First-principles data

According to PET-OMat-S (machine-learned potential), Sc3TiSn2N2 [P3m1] has a unit cell volume (8 atoms) of 131.4 Å³. At the PET-OMAD-S (machine-learned potential) level, B2 ScZn [Pm-3m] shows a unit cell volume (Z = 1) of 35.93 Å³. At the LDA level, Si4Ge3C [P-43m] shows a unit cell volume of 142.4 Å³, a number of formula units Z of 1 and a volume per atom of 17.79 Å³. At the r2SCAN level, Ti2MnIr2AgAl2 [P-4m2] shows a unit cell volume (Z = 1) of 113.5 Å³. At the PET-OMat-S (machine-learned potential) level, BaGa2Si2 [P-3m1] shows a unit cell volume of 124.8 Å³ and a number of atoms in the cell of 5. According to r2SCAN, InIrF6 [Fm-3m] has a unit cell volume (Z = 4) of 536.6 Å³ and a volume per atom of 16.77 Å³. At the PBE level, Li4Rh2PbAs [I-42d] shows a unit cell volume (Z = 4) of 475.2 Å³. According to PBE+D3, InAlGe [P63/mmc] has a unit cell volume (6 atoms) of 137.0 Å³ and a volume per atom of 22.83 Å³. According to r2SCAN, CdZnS2 [Pmn21] has a unit cell volume of 178.3 Å³, a number of formula units Z of 2 and a volume per atom of 22.29 Å³. At the PBE0-1/3 level, Ga2AlAsSe3 [Cm] shows a unit cell volume of 342.8 Å³ and a number of formula units Z of 2. According to r2SCAN, Sc2Hf3ZrN6 [C2/m] has a unit cell volume (24 atoms) of 277.9 Å³ and a volume per atom of 11.58 Å³. At the SevenNet-0 (machine-learned potential) level, AgFeSnSe4 [Imma] shows a unit cell volume (28 atoms) of 649.5 Å³. At the r2SCAN+rVV10 level, In2SeS [Pmn21] shows a unit cell volume of 200.8 Å³, a number of formula units Z of 2 and a volume per atom of 25.10 Å³. According to PBEsol, Li2HgSCl2 [Cmc21] has a unit cell volume of 547.0 Å³ and a number of atoms in the cell of 24. At the PBEsol level, rock-salt SrTe [Fm-3m] shows a unit cell volume of 288.3 Å³ and a number of atoms in the cell of 8. At the r2SCAN+U level, KCuMg3V3O12 [C2/c] shows a unit cell volume (Z = 4) of 980.0 Å³. At the PBEsol level, AgNiS2 [P63/mmc] shows a unit cell volume of 135.0 Å³ and a number of formula units Z of 2. At the r2SCAN level, Ca15OsO16 [Cmcm] shows a unit cell volume of 1714 Å³ and a number of atoms in the cell of 128. According to MS2, Na2In2GeSe6 [Cc] has a unit cell volume (44 atoms) of 1283 Å³ and a volume per atom of 29.15 Å³. According to r2SCANh, SrGa4O7 [P63/m] has a unit cell volume (24 atoms) of 295.2 Å³ and a volume per atom of 12.30 Å³. At the r2SCAN+rVV10 level, HgPaI6 [C2/m] shows a unit cell volume (16 atoms) of 661.6 Å³ and a volume per atom of 41.35 Å³. According to r2SCAN, HfTa2C3 [P4/nmm] has a unit cell volume (Z = 2) of 138.2 Å³. According to LDA, HfSiC2 [P-4m2] has a unit cell volume (4 atoms) of 50.78 Å³ and a volume per atom of 12.69 Å³. At the PET-MAD-S 1.6 (machine-learned potential) level, Cs2SrSnCl6 [Fm-3m] shows a unit cell volume (Z = 4) of 1424 Å³. At the MACE-MPA-0 (machine-learned potential) level, BAl3P3As [P3m1] shows a unit cell volume of 153.3 Å³ and a number of atoms in the cell of 8. At the LDA level, Mn6GaBi [P-6m2] (remark: doubtful) shows a unit cell volume (Z = 1) of 99.47 Å³ and a volume per atom of 12.43 Å³. At the HSE06 level, α-PbO2 [Pbcn] shows a unit cell volume of 161.7 Å³ and a number of formula units Z of 4. At the r2SCAN+rVV10 level, KThBr5 [Cmcm] shows a unit cell volume of 992.6 Å³, a number of atoms in the cell of 28 and a volume per atom of 35.45 Å³. According to optB88-vdW, TlGaSeTe [R3m] has a unit cell volume (hexagonal axes) of 380.2 Å³ and a number of formula units Z of 3. At the PBEsol level, SnSiO4 [P21] shows a unit cell volume of 176.3 Å³ and a number of formula units Z of 2. At the PET-OMAD-S+D3(BJ) (machine-learned potential) level, Mg2SnO4 [Pbam] shows a unit cell volume (Z = 2) of 152.8 Å³ and a volume per atom of 10.92 Å³. At the PET-OMat-S (machine-learned potential) level, MnPdNi6 [P4/mmm] shows a unit cell volume (Z = 1) of 93.13 Å³.